| Formula | Symmetry | Theory | Heyd–Scuseria–Ernzerhof (HSE06) bulk modulus B [GPa] | HSE06 shear modulus G [GPa] | Young's modulus E from the HSE06 hybrid functional [GPa] |
|---|---|---|---|---|---|
| Al2 Ge1 O5 | #15 | HSE | 238 | 138 | 347 |